First-principles data

1. ceria (CeO2) (Fm-3m), -2.4% biaxial strain in the (001) plane, other dimensions held: DFT (PBEsol) E_strain 24.07 meV per atom, mean in-plane stress (negative in compression) -12.52 GPa
2. AlCo7 (No. 225), uniaxially strained by +0.75% along [001]: PET-OMat-S (machine-learned potential) E_strain 0.252 meV per atom, uniaxial stress (tension positive) 0.915 GPa
3. SnGeSTe (R3m), +2.4% biaxial strain in the (0001) plane: DFT (PBEsol) E_strain 7.617 meV per atom, mean in-plane stress (negative in compression) 2.050 GPa
4. W5AlTa4 (No. 123), +2.4% biaxial strain parallel to (100): EAM (force field) E_strain 13.96 meV per atom, mean in-plane stress (negative in compression) 3.263 GPa
5. Ba2Cu2PAs (P-6m2), +1.5% biaxial strain in the (10-10) plane: PET-OMAD-S (machine-learned potential) E_strain 4.025 meV per atom, mean in-plane stress (negative in compression) 1.717 GPa
6. Sc2SeTe2 (No. 166), +2.4% (0001) biaxial strain, out-of-plane dimension fixed: rVV10 E_strain 9.660 meV per atom, mean in-plane stress (negative in compression) 2.191 GPa
7. AlN (aluminum nitride) (No. 225), uniaxially strained by +1.6% along [111]: MEAM (force field) E_strain 4.104 meV per atom, uniaxial stress (tension positive) 9.542 GPa
8. ordered PbS0.2Te0.4Se0.4 (No. 44), uniaxially strained by +1% along [010]: DFT (PBEsol) E_strain 1.094 meV per atom, uniaxial stress (tension positive) 1.184 GPa
9. ordered Sc0.5In0.5N (No. 115), uniaxially strained by +0.75% along [001]: rSCAN E_strain 0.057 meV per atom, uniaxial stress (tension positive) 0.621 GPa
10. Sn2ZrS2Se4 (No. 156), uniaxially strained by -1.2% along [0001]: r2SCAN+D3(BJ) E_strain 0.361 meV per atom, uniaxial stress (tension positive) -0.388 GPa
11. ordered Mg0.8Zn0.2O (No. 87), +0.5% biaxial strain parallel to (100): DFT (LDA) E_strain 0.503 meV per atom, mean in-plane stress (negative in compression) 1.751 GPa